First-principles data

r2SCAN meta-GGA predicts that Nb15W in Cmmm, No. 65 has a mean Bader charge (Nb) of 0.07 e and a mean Bader charge (W) of -1.04 e. r²SCAN+SOC predicts that Ni13Au3 in Amm2 has a spin magnetisation of 0.59 T. r²SCAN+U and HSE06 gives La2ZnMnO6 in C2/m an electronic permittivity of 5.31, an ionic permittivity of 21.4, a refractive index of 2.30, a birefringence of 0.045, a reflectance below the gap of 0.156 and an electronic polarisability of 16.6 Å³ per formula unit. r2SCAN meta-GGA gives V_Sn^0 in ilmenite-type calcium stannate (at the Sn-rich extreme) a formation energy of 10.71 eV.